Computed values

Crystal; Space group; Theory; Energy of formation [eV per atom]
Zr3AlC; Pm-3m, #221; r²SCAN; -0.60
Ti9SnO20; C2/m, #12; r²SCAN; -3.16